DFT results

Task: estimate the r2SCAN+rVV10 result for a film of NbIr(101) (P4/mmm) on holmium(0001) (P6₃/mmc).
Answer: work of separation 3.63 J m-2, minimum atom–atom distance between film and substrate 2.64 Å and work function difference (NbIr minus Ho) 1.05 eV

Task: estimate the r2SCAN+rVV10 result for Fm-3m NaF(100) on Pm-3m CsHgF3(100).
Answer: work of separation 0.810 J m-2, minimum atom–atom distance between film and substrate 2.34 Å and interfacial dipole shift -0.511 eV

Q: What does r2SCAN+rVV10 give for a film of KErS₂(101̄4) (R3̄m) on BeO₂H₂(011) (P2₁2₁2₁)?
A: The work of separation is 0.664 J m-2, the minimum atom–atom distance between film and substrate is 2.06 Å and the interfacial dipole shift is -0.161 eV.

Q: What does r2SCAN+rVV10 give for a film of magnesium germanide (111) (Fm3̄m) on germanium(111) (Fd3̄m)?
A: The work of separation is 1.18 J m-2, the minimum atom–atom distance between film and substrate is 2.64 Å and the interfacial dipole shift is -1.75 eV.

Q: What does r2SCAN+rVV10 give for B-terminated scandium diboride (0001) (aluminium diboride structure) covered by cadmium(0001)?
A: The work of separation is 2.17 J m-2, the min(W_sep, 2γ_metal) is 0.92 J m-2, the Young contact angle θY is 0 ° and the interface distance d_int is 2.26 Å.

Task: estimate the r2SCAN+rVV10 result for a film of iron(II,III) oxide (110) (Fd3̄m) on indium phosphide (110) (F4̄3m) (remark: this method failed a lab check: work of separation).
Answer: work of separation 1.09 J m-2

Q: What does r2SCAN+rVV10 give for a film of thorium monophosphide (100) (Fm3̄m) on OsAs₂(010) (Pnnm) (remark: this method failed a lab check: work of separation)?
A: The work of separation is 1.34 J m-2.

Q: What does r2SCAN+rVV10 give for a film of TaVO₅(100) (Pnma) on germanium telluride (112̄0) (R3m)?
A: The work of separation is 0.28 J m-2 and the minimum atom–atom distance between film and substrate is 1.96 Å.